DFT results

According to r2SCAN, HfPt6Ag in R-3m has a net magnetic moment per f.u. of 0.00 μ_B.
According to r2SCAN+rVV10, Cs6CdPb8 in Pa-3 has a net magnetic moment of 0.00 μB per formula unit.
According to HSEsol, Cs3CeF6 in Fm-3m has a magnetic moment of 1.0 μB per formula unit.
At the r2SCAN level, Cu2ScO4 in I41/a shows a magnetic moment of 0.00 μB per formula unit.
According to r2SCAN+rVV10, MgZn7O8 in P3m1 has a magnetic moment of 0.00 μB/formula unit.
According to r2SCAN, Ba(SCN)2 in C2/c has a total spin moment of 0.00 μB/formula unit.
At the r2SCAN level, C15 TaCo2 in Fd-3m shows a total magnetic moment of 3.13 μB per formula unit.
At the r2SCAN level, Fe2CuGa3 in P4/mmm (remark: another spin order may be lower) shows a net moment of 3.85 μB/formula unit.